First-principles data

Task: estimate the r2SCAN+U result for AlUTiO6 [P-31c, trigonal].
Answer: electron DOS mass mde 4.9 mₑ, CB effective density of states at 300 K 2.8e+20 cm⁻³, ΔE to next CB (same spin) 0.14 eV, valence-band hole effective mass 24 mₑ, valence band DOS mass 12 mₑ and effective density of states in the valence band at 300 K 1.1e+21 cm⁻³

Q: What does DFT-r2SCAN give for Cd2GeP4 [Pnma, orthorhombic]?
A: The ω_max is 460 cm^-1, the maximum ωLO(Γ) is 460 cm^-1, the centroid of the phonon DOS is 220 cm^-1, the TD derived from the average phonon frequency is 422 K, the max. phononic bandgap width is 53 cm^-1 and the E_ZPE is 40.9 meV/atom.

Task: estimate the DFT-PBEsol result for ordered Mg0.2Cd0.8S0.4Se0.6 [R3m, rhombohedral] (-4.5% uniaxial strain along [0001]).
Answer: lowest Γ-point phonon frequency excluding acoustic modes (imaginary reported as negative) 24.38 cm^-1

Q: What does r2SCAN+U give for Co2F5 [Cc, monoclinic]?
A: The ∂Eg/∂p is -23.9 meV/GPa, the calculated dE_g/d ln V is 1.29 eV, the calculated volume deformation potential of the minimum direct band gap is 1.29 eV, the d ln M/d ln V is 0.03 and the inverse volume compressibility is 54.0 GPa.

Task: estimate the BEEF-vdW result for a neutral O vacancy (VO) (next to 1 Ga, 1 Mn and 1 Sb) in MnGa2SbO8 [Cmmm, orthorhombic] (24-atom cell).
Answer: density of states within about 0.4 eV of the Fermi energy 0.051 states/eV per atom, spin polarisation in the vicinity of the Fermi level 74.90 %, total spin moment per cell 6 Bohr magnetons and largest single-site spin moment (m_max) 2.719 Bohr magnetons

Task: estimate the DFT-HSE06 result for perovskite potassium zinc fluoride.
Answer: calculated bandgap energy 6.28 eV

Task: estimate the DFT-r2SCAN result for Nd2Fe2O3Se2 [I4/mmm] (at 600 K).
Answer: median group velocity vg of the heat carriers in the direction of maximum thermal conductivity 2.0 km/s and median lifetime of heat-carrying phonons along the direction of highest thermal conductivity 1.5 ps

Task: estimate the DFT-r2SCAN result for RhAu5 [Amm2, orthorhombic].
Answer: electron occupation of the 4d subshell per rhodium atom 8.4, occupied Rh 4d band centre relative to EF -1.82 eV, electron occupation of the 5d subshell per gold atom 9.7 and occupied Au 5d band centre relative to EF -4.26 eV

Q: What does HSE06 + spin-orbit coupling give for n-type conduction in inverse perovskite Ba3SiO?
A: The Seebeck coefficient (1e+18 cm⁻³ doping, 900 K) is -134 μV/K, the Seebeck coefficient (1e+19 cm⁻³ doping, 900 K) is -334 μV/K, the Seebeck coefficient (1e+20 cm⁻³ doping, 900 K) is -211 μV/K and the Seebeck coefficient (1e+21 cm⁻³ doping, 900 K) is -86 μV/K.

Task: estimate the GW (G0W0@r2SCAN) result for ZnSiAsP [I212121, orthorhombic].
Answer: calculated minimum direct energy gap 2.01 eV, quasiparticle residue at the top of the valence band 0.78, Z_CBM 0.80, calculated Eg (with SOC) 1.92 eV and calculated minimum vertical band gap in the presence of SOC 1.98 eV

Task: estimate the r2SCAN+rVV10 result for PrIr4Ga [Pmma, orthorhombic] (partner: Cu(111)).
Answer: adhesion energy per unit area on Cu(111) calculated with r2SCAN+rVV10 3.97 J/m2 and Wad/W_coh with Cu(111) (r²SCAN+rVV10) 1.07

Task: estimate the r2SCAN with HSE06 band edges result for Al on the S site (AlS) in olivine-type magnesium thioaluminate (site 4c at 0.07 0.25 0.77) (remark: further charges may be stable).
Answer: number of unpaired electrons (q = +3) 0.00, number of unpaired electrons (q = +2) 1, number of unpaired electrons (q = +1) 0.00, number of unpaired electrons (q = 0) 1, number of unpaired electrons (q = -1) 0.00 and number of unpaired electrons (q = -2) 1

Task: estimate the r2SCAN + spin-orbit coupling result for holes in half-Heusler TiPtGe [F-43m] (remark: The undoped crystal's own electrons and holes change the coefficient by 10 μV/K or more up to 10¹⁹ per cm³ at 900 K, and the second set's often at heavier doping and lower temperature too. Those values hang on the gap, and on giving electrons and holes the same relaxation time).
Answer: Seebeck coefficient (1e+18 cm⁻³ doping, 600 K) 681 μV/K, Seebeck coefficient (1e+19 cm⁻³ doping, 600 K) 484 μV/K, Seebeck coefficient (1e+20 cm⁻³ doping, 600 K) 289 μV/K and Seebeck coefficient (1e+21 cm⁻³ doping, 600 K) 123 μV/K

Task: estimate the r2SCAN+rVV10 result for LaAc3S6 [R-3].
Answer: electron occupation of the 5d subshell per lanthanum atom 1.7, electron occupation of the 4f subshell per lanthanum atom 0.2, La 4f-band center vs. VBM (occupied states) -0.66 eV, electron occupation of the 6d subshell per actinium atom 1.7, electron occupation of the 5f subshell per actinium atom 0.4 and Ac 5f-band center vs. VBM (occupied states) -1.93 eV

Q: What does DFT-r2SCAN give for Ba3ZnSb2O9 [P-3m1, trigonal]?
A: The E_form is -2.32 eV/atom.

Task: estimate the DFT-r2SCAN result for ScNiAl2 [Cmcm, orthorhombic].
Answer: Fermi-level density of states 0.40 per eV per atom

Q: What does DFT-r2SCAN give for Au3InBi2 [I4/mmm, tetragonal]?
A: The E_form is -0.04 eV/atom.

Task: estimate the the study of doping limits (r2SCAN, against HSE06's band edges) result for Li4MgGe2TeSe6 [Cc, monoclinic].
Answer: p-type pinning level E_pin − E_VBM 0.90 eV, n-type dopability limit below the conduction-band minimum (CBM) 0.98 eV and lower of the n-type and p-type doping limits 0.90 eV

Q: What does r2SCAN+rVV10 give for a (1 0 1)-oriented surface of CsRbKAuPb3Sn [Pmn21, orthorhombic] (another cut) (remark: may be polar)?
A: The surface formation energy is 0.31 J/m2.

Task: estimate the r2SCAN+rVV10 result for RbGdBeTe3 [Cmcm].
Answer: average volume per atom 33.3 Å3/atom

Q: What does DFT-HSE06 give for neutral Te on the S site (TeS) (site 1 of 2) in a sheet of ordered In2SSe1.5Te0.5 (20-atom cell)?
A: The calculated width of the largest electronic gap close to EF is 0.902 eV and the calculated energy separation between the highest filled and lowest empty states is 0.902 eV.

Task: estimate the DFT-PBEsol result for Cr6CoRh [Pm-3, cubic] (1 + 1 superlattice).
Answer: E_form 0.05 eV/atom

Task: estimate the DFT-r2SCAN result for HfNiP [Pnma, orthorhombic].
Answer: modulus of rigidity (G) 96.9 GPa, elastic modulus (E) 251 GPa, Poisson's coefficient ν 0.29, ρ 10.8 g/cm3, inverse volume compressibility 202 GPa and universal anisotropy index A^U 0.15

Q: What does DFT-r2SCAN give for ErSeF [Pnma, orthorhombic]?
A: The electron occupation of the 5d subshell per erbium atom is 1.4, the Er 5d-band center vs. VBM (occupied states) is -3.56 eV, the electron occupation of the 4p subshell per selenium atom is 4.7, the Se 4p-band center vs. VBM (occupied states) is -1.85 eV, the electron occupation of the 2p subshell per fluorine atom is 5.6 and the F 2p-band center vs. VBM (occupied states) is -5.93 eV.

Q: What does DFT-r2SCAN give for Hf3Fe8Sn [R3m]?
A: The average volume per atom is 14.4 Å3/atom.

Q: What does DFT-r2SCAN give for Sr2Ag2In [C2/m, monoclinic]?
A: The E_form is -0.35 eV/atom.

Q: What does DFT-r2SCAN give for Na3AlO3 [P21/c, monoclinic]?
A: The formation energy relative to the convex hull is 25 meV/atom, the cohesive energy of the solid is 4.40 eV/atom and the ρ is 2.63 g/cm3.

Task: estimate the DFT-r2SCAN result for a (0 0 1)-oriented surface of NbNiGe [I4/mmm, tetragonal] (12.9 Å film).
Answer: density of states within about 0.2 eV of the Fermi energy 0.767 states/eV per atom

Task: estimate the DFT-r2SCAN result for alpha-BaZr(PO4)2 (remark: without LO-TO splitting).
Answer: highest optical phonon frequency at Γ 1191 cm^-1

Task: estimate the DFT-HSE06 result for C8H10O4 [P-1, triclinic].
Answer: calculated minimum direct energy gap 3.36 eV and calculated Eg (with SOC) 3.30 eV

Task: estimate the DFT (LDA) result for Ta2S [Pbcm, orthorhombic].
Answer: incompressibility 175 GPa

Q: What does PET-OMat-S (machine-learned potential) give for gold (Au) [Fm-3m, cubic] (+1.5% uniaxial strain along [111], other dimensions held)?
A: The ΔE vs. the undeformed cell is 1.685 meV/atom and the uniaxial stress (tension positive) is 1.951 GPa.